Calculated properties

According to r2SCAN+rVV10, triclinic H2O12Si4Zn3 (P-1, no. 2) has an exfoliation energy of 15.9 meV/Å^2, an energy per atom required to isolate a layer from the bulk of 18 meV per atom, a monolayer E_vac − E_VBM of 7.54 eV, a monolayer electron affinity of 2.95 eV and a monolayer thickness between outermost atomic centers of 6.57 Å. According to r2SCAN meta-GGA, tetragonal GeHfPd5 (P4/mmm, no. 123) has a bare Drude plasma energy of 2.94 eV, a smallest principal value of unscreened ħω_p of 2.83 eV, an αs (opaque sample) of 44 %, a visible light transmittance of a 10 nm film of 13 %, a width of the hyperbolic region of 0.00 eV and an average imaginary part of the interband relative permittivity (800–2500 nm) of 19. At the r2SCAN+rVV10 level, monoclinic Li2Se6UY2 (C2/m, no. 12) shows a mean atoms-in-molecules (AIM) charge on Li of 0.91 e, a mean atoms-in-molecules (AIM) charge on Y of 1.95 e, a mean atoms-in-molecules (AIM) charge on U of 1.99 e and a mean atoms-in-molecules (AIM) charge on Se of -1.28 e. At the r2SCAN+U+rVV10 level, lizardite-type Co3H4O9Si2 (P31m, no. 157) shows an electric field gradient Vzz at Co of -10.9 ×10²¹ V/m², a Co-site field-gradient asymmetry parameter of 0.32, a Co quadrupolar coupling constant CQ (absolute value) of 111 MHz, a highest NQR transition frequency for Co of 23.5 MHz, an electric field gradient Vzz at Si of -1.94 ×10²¹ V/m² and a Si-site field-gradient asymmetry parameter of 0.00. At the r2SCAN meta-GGA level, SrLa2Cu2 (P4/mbm) shows a bulk resistivity times mean free path along the axis where the product is largest of 24.3 ×10⁻¹⁶ Ω m². According to r2SCAN+rVV10, orthorhombic LiRb2S4V (Fddd, no. 70) has an electron density-of-states effective mass of 1.9 m0, an effective conduction band density of states (300 K) of 6.4e+19 per cm³, an E_CB2 − E_CB1 of 0.05 eV, a mh of 2.1 m0, a DOS effective mass m*_DOS (holes) of 3.6 m0 and an effective density of states in the valence band at room temperature of 1.7e+20 per cm³. At the r2SCAN+rVV10 level, monoclinic Na3PaSn2Te6 (C2/m, no. 12) shows a valence-band separation Ev1 − Ev2 of 0.34 eV. At the r2SCANh level, cubic NaO6RbTa2 (Fm-3m, no. 225) (in the unit cell of KNaTa2O6) shows a calculated band gap of 3.45 eV. According to r2SCAN meta-GGA, monoclinic Au2Ni6Pb5Sn7 (Pm, no. 6) has a density of 10.33 g/cm3, a mean nearest-neighbour (NN) spacing of 2.677 Å, a cell parameter a of 7.572 Å, a b lattice parameter of 4.344 Å, a c-axis lattice parameter of 13.01 Å and an interaxial angle β in the conventional cell of 101.0 degrees. According to r2SCAN meta-GGA, YAlO3 (R-3c) (at 300 K) has a frequency below which phonons contribute 50% of κL of 297 cm⁻¹ and a frequency below which phonons contribute 90% of κL of 557 cm⁻¹. According to r2SCAN meta-GGA, monoclinic MgSe8Zr4 (C2/m, no. 12) has an enthalpy of formation of -1.56 eV atom⁻¹. According to r2SCAN + spin-orbit coupling, free holes in tetragonal Ag2CdSnTe4 (I-42m, no. 121) (remark: The undoped crystal's own electrons and holes change the coefficient by 10 μV/K or more up to 10¹⁹ per cm³ at 300 K, up to 10¹⁹ at 600 K and up to 10²⁰ at 900 K, and the second set's often at heavier doping and lower temperature too. Those values, of which some even have their sign reversed, hang on the gap, and on giving electrons and holes the same relaxation time. r2SCAN usually makes a gap too narrow. HSE06 gives these bands a gap of 0.38 eV) has a highest power factor normalised by the relaxation time at 600 K with a Seebeck coefficient of magnitude no less than 100 microvolts per K of 16 ×10¹⁰ W/(m K² s). According to r2SCAN meta-GGA, tetragonal HfRh4 (I4/m, no. 87) has an imaginary part of the dielectric constant due to interband transitions at 3 eV of 18 and an imaginary part of the dielectric constant due to interband transitions at 5 eV of 8.9. According to r2SCAN meta-GGA, orthorhombic La6RhZn5 (Immm, no. 71) has an imaginary part of the dielectric constant due to interband transitions at 3 eV of 9.8 and an imaginary part of the dielectric constant due to interband transitions at 5 eV of 7.4. According to GGA-PBEsol, rhombohedral F6IRb (R-3, no. 148) has a G_VRH of 6.42 GPa, an aggregate Young's modulus Y (VRH) of 16.05 GPa, an elastic stiffness c11 of 22.20 GPa, an elastic stiffness c12 of 7.07 GPa and an elastic stiffness c13 of 3.92 GPa. According to r2SCAN+rVV10, the rhombohedral GaInP2(11-20) surface (R-3m, no. 166) (9.9 Å slab) has a calculated band gap of 0.81 eV. Measurements on bulk Ga0.5In0.5P (alloy, F-43m) find a band gap of 1.9 eV (298 K, direct, disordered, lattice-matched to GaAs, spectroscopic ellipsometry). According to r2SCAN+rVV10 with HSE06 band edges, a missing sulfur atom in orthorhombic Cl9Cs5Nb2S4 (Immm, no. 71) has a FWHM at room temperature of the luminescence from hole capture by a centre of charge -1 of 0.38 eV. According to r2SCAN meta-GGA, Sc2Pd3Ga2 (C2/m) has a mean Bader atomic volume of scandium of 11.2 Å^3, a mean Bader atomic volume of palladium of 21.4 Å^3 and a mean Bader atomic volume of gallium of 16.6 Å^3. According to r2SCAN with HSE06 band edges, a substitutional gallium impurity at the tin site in alpha-PbO2-type O2Sn (remark: further charges may be stable) has a (0/−) charge transition level above the VBM of 1.36 eV and a (0/−) charge transition level below the CBM of 1.77 eV. According to r2SCAN meta-GGA, orthorhombic IrNb5 (Cmmm, no. 65) has a distance between the nearest niobium and iridium atoms of 2.79 Å and a first-neighbor distance r(Nb–Nb) of 2.80 Å. According to r2SCAN meta-GGA, orthorhombic AgGaTe3Zn (C2221, no. 20) has a density of 5.78 g/cm3, an E_hull (compound itself excluded from the hull) of 9 meV per atom and a cohesive energy of 2.74 eV atom⁻¹. According to r2SCAN with HSE06 band edges, a substitutional praseodymium impurity at the yttrium site in orthorhombic GaS6Y3 (Cmc21, no. 36) (4a site (0, 0.1, 0), most favorable growth conditions for the defect) has a formation energy (charge 0, Fermi level at VBM) of 0.13 eV. According to r2SCAN meta-GGA, cubic AsRuTa (F-43m, no. 216) has an electron density-of-states effective mass of 0.69 m0, an effective conduction band density of states (300 K) of 1.5e+19 per cm³, an E_CB2 − E_CB1 of 1.22 eV, a mh of 0.65 m0, a DOS effective mass m*_DOS (holes) of 2.6 m0 and an effective density of states in the valence band at room temperature of 1.1e+20 per cm³. According to HSE06 hybrid DFT, a-Ge32Si9Sb9Se32S18 (at.%) (remark: a learned potential made the glass) has a calculated gap without tail states of 1.884 eV. According to r2SCAN meta-GGA, CoBr2 (P-3m1) has a cell parameter a of 3.745 Å and a c-axis lattice parameter of 6.389 Å. As measured, it has a = 3.728 Å (CdI2 type). According to r2SCAN+rVV10, rhombohedral Na3Te8ThY3 (R-3m, no. 166) has a hull distance of 19 meV per atom, a cohesive energy of 4.38 eV atom⁻¹, a density of 5.29 g/cm3 and a formation enthalpy with spin-orbit coupling of -1.522 eV atom⁻¹. According to r2SCAN+rVV10, HgI2 (001)/LiTa3O8 (010) has a work of separation per unit area of 0.25 J/m2, a closest atomic contact across the interface of 2.77 Å and an interfacial dipole energy of -1.28 eV. At the r2SCAN meta-GGA level, Y3Cu3Zn (C2/m) shows an Y 4d PDOS at EF (states/eV/Y atom) of 1.27, a Cu 3d PDOS at EF (states/eV/Cu atom) of 0.092 and a Zn 3d PDOS at EF (states/eV/Zn atom) of 0.011. At the r2SCAN shifted to the HSE06 gap level, monoclinic Ba2Ge4O13Y2 (C2/c, no. 15) shows a n(589 nm) at 29° from the a axis of 1.80, a n (λ = 589 nm, E at 14° to c) of 1.82 and an index of refraction for b-polarized light (589 nm) of 1.84. According to SevenNet-l3i5 (machine-learned potential), InGaSSe2 (Cc) has a cell volume per atom of 31.9 Å³ per atom. According to r2SCAN meta-GGA, Heusler PbPd2Yb has a calculated band gap of 0.00 eV. At the r2SCAN meta-GGA level, interstitial O next to interstitial O in 4H-SiC (P63mc) (remark: O_i–O_i(+2) can rearrange into a lower defect) shows a metastable (2+/+) charge transition level above the VBM of 0.19 eV.